DFT results

tetragonal Co₂SSe (space group P4mm, No. 99) / LDA / volume of the conventional unit cell: 62.49 Å³ / number of atoms in the cell: 4
monoclinic Cd₄MgO₈Zn₃ (space group Pm, No. 6) / SevenNet-0 (machine-learned potential) / unit cell volume: 232.6 Å³ / number of formula units Z: 1
tetragonal AgAlCd₂Se₄ (space group I-42m, No. 121) / r2SCAN / cell volume V (16 atoms): 427.0 Å³
HfZrNi2Au (space group Cmmm) / PET-OMat-S (machine-learned potential) / volume of the unit cell (Z = 4): 326.3 Å³